We ran r²SCAN on Nb3AsS3 [P63/m] and found that its real part of the dielectric function at 633 nm is 8.8 and its imaginary relative permittivity (2nk) at 633 nm is 14.
When TiWMn2 [Fm-3m] is calculated with r²SCAN, the real part of the dielectric function at 633 nm is 23 and the imaginary relative permittivity (2nk) at 633 nm is 53.
When Ca4Au3Si [Pmm2] is calculated with r²SCAN, the real part of the dielectric function at 633 nm is -2.0 and the imaginary relative permittivity (2nk) at 633 nm is 12.
We ran r²SCAN on Sc8As3PS3 [R-3m] and found that its real part of the dielectric function at 633 nm is 4.6 and its imaginary relative permittivity (2nk) at 633 nm is 6.1.
We ran r²SCAN on Ca2Rh2In3Sn [Cm] and found that its real part of the dielectric function at 633 nm is -1.4 and its imaginary relative permittivity (2nk) at 633 nm is 11.
We ran r²SCAN on Sr3Ca2Rh2 [C2/m] and found that its real part of the dielectric function at 633 nm is -4.3 and its imaginary relative permittivity (2nk) at 633 nm is 13.
When HfRhCuSn [F-43m] is calculated with r²SCAN, the real part of the dielectric function at 633 nm is 4.6 and the imaginary relative permittivity (2nk) at 633 nm is 16.
We ran r2SCAN+rVV10 on In3Ga2Bi4 [C2/m] and found that its real part of the dielectric function at 633 nm is -21 and its imaginary relative permittivity (2nk) at 633 nm is 33.
We ran r2SCAN+rVV10 on PaHCl2 [P63/mmc] and found that its real part of the dielectric function at 633 nm is 1.8 and its imaginary relative permittivity (2nk) at 633 nm is 1.3.
We ran r2SCAN+rVV10 on La3Sb2Te [P-3m1] and found that its real part of the dielectric function at 633 nm is 10 and its imaginary relative permittivity (2nk) at 633 nm is 6.9.
We ran r²SCAN on La2Rh4IrB4 [Fmmm] and found that its real part of the dielectric function at 633 nm is 2.0 and its imaginary relative permittivity (2nk) at 633 nm is 21.
We ran r²SCAN on Rh2Cm2O7 [Fd-3m] and found that its real part of the dielectric function at 633 nm is 5.3 and its imaginary relative permittivity (2nk) at 633 nm is 0.87.
When ScNiSi3 [Cmmm] is calculated with r²SCAN, the real part of the dielectric function at 633 nm is 6.4 and the imaginary relative permittivity (2nk) at 633 nm is 22.
We ran r²SCAN on SrAu2Al2 [I4/mmm] and found that its real part of the dielectric function at 633 nm is -14 and its imaginary relative permittivity (2nk) at 633 nm is 10.
When Mg5Rh4Ga2 [P-1] is calculated with r²SCAN, the real part of the dielectric function at 633 nm is -1.9 and the imaginary relative permittivity (2nk) at 633 nm is 18.
We ran r²SCAN on Zr5Ga [Cmmm] and found that its real part of the dielectric function at 633 nm is -5.4 and its imaginary relative permittivity (2nk) at 633 nm is 23.
We ran r²SCAN on Y2Ir3Si5 [Ibam] and found that its real part of the dielectric function at 633 nm is 3.2 and its imaginary relative permittivity (2nk) at 633 nm is 13.
We ran r²SCAN on MnZn3 [P63/mmc] and found that its real part of the dielectric function at 633 nm is -4.8 and its imaginary relative permittivity (2nk) at 633 nm is 11.
When La2RhPd3Ga4 [P-4m2] is calculated with r²SCAN, the real part of the dielectric function at 633 nm is -5.6 and the imaginary relative permittivity (2nk) at 633 nm is 17.